First-principles data

Compound & Space group & Theory & Result \\
\hline
monoclinic Hg5Al3 & C2 & LDA & volume of the conventional unit cell (16 atoms) 333.2 Å³ \\
monoclinic KCu2MnCl6 & C2/c & r2SCAN+U+rVV10 & cell volume V 994.4 Å³; number of atoms in the cell 40 \\
BeSe & P42/mnm & PBE & cell volume V 145.5 Å³; number of atoms in the cell 8 \\
Sr2V3O9 & P21/c & r2SCAN+U & conventional cell volume (Z = 4) 740.9 Å³; volume per atom 13.23 Å³ \\
hexagonal Ag6CS & P-6m2 & SevenNet-l3i5 (machine-learned potential) & unit cell volume 140.5 Å³; number of formula units Z 1 \\
orthorhombic Ag2S (silver sulfide) & P212121 & SOGGA & conventional cell volume (12 atoms) 204.7 Å³ \\
tetragonal AuGaTe2 & I-42d & PBEsol & unit cell volume 471.8 Å³; number of atoms in the cell 16 \\
BaSr3SbBr5 & Imm2 & r2SCAN & volume of the conventional unit cell (Z = 2) 754.4 Å³ \\